Crystal  Space group  Case  Theory  Mean width of the phonons, as a share of their frequency, at 300 K by the Boltzmann equation in r2SCAN+U [%]  Share of the lattice thermal conductivity that is tunnelling between modes at 300 K by the Boltzmann equation in r2SCAN+U [%]
NiPd3O4  No. 53  temperature: 300  Boltzmann equation in r2SCAN+U  0.52  0.95